DFT-PBEsol gives ThCr2Si2-type BaCo₂As₂ a unit cell volume (10 atoms) of 189.7 Å³.
mBEEF gives GeSi₇ in No. 160 a unit cell volume (hexagonal axes, 24 atoms) of 484.4 Å³.
PW91 gives NaCl-type ScBi a volume of the unit cell (Z = 4) of 218.2 Å³ and a volume per atom of 27.27 Å³.
HSEsol gives TiTa3Si2 in Fmm2 a unit-cell volume of 372.5 Å³ and a number of formula units Z of 4.
OFR2 predicts that CaTiPt₂In in No. 119 has a unit cell volume (10 atoms) of 204.1 Å³.
DFT-r2SCAN gives CaAu₄Si₂ in No. 65 a unit-cell volume (Z = 2) of 260.1 Å³.
DFT-r2SCAN predicts that SrMg₂PtPb in No. 42 has a unit cell volume of 504.7 Å³ and a number of atoms in the cell of 20.
r²SCAN+rVV10 predicts that LiZr₂RuS₆ in No. 148 has a volume of the conventional unit cell (hexagonal axes) of 592.8 Å³ and a number of formula units Z of 3.